Within r2SCAN+rVV10, LiRuIF5 (space group P-1) is found to have a volume of the unit cell (Z = 2) of 252.6 Å³.
Within r²SCAN, Sc2TiRuAl2 (space group I4mm) is found to have a volume of the unit cell (Z = 4) of 413.0 Å³.
Within PET-MAD-S 1.6 (machine-learned potential), SnGeSi4C4 (space group Cm) is found to have a volume of the unit cell of 260.9 Å³ and a number of atoms in the cell of 20.
SrMgPd2Hg (space group I-4m2) was studied in r²SCAN, where its volume of the unit cell (Z = 2) equals 223.3 Å³.
As (space group Pm-3m) was studied in PBEsol+D3(BJ), where its volume of the unit cell equals 18.77 Å³, its number of atoms in the cell equals 1 and its volume per atom equals 18.77 Å³.
Within vdW-DF-cx, Ba2SrPbTe4 (space group P2/m) is found to have a volume of the unit cell of 311.0 Å³ and a number of formula units Z of 1.
SnGeSiO6 (space group P2) was studied in rigid-ion Morse (force field), where its volume of the unit cell (Z = 1) equals 161.9 Å³.
niobium arsenide (NbAs) (space group Cmcm) was studied in HSE06, where its volume of the unit cell (Z = 12) equals 404.5 Å³.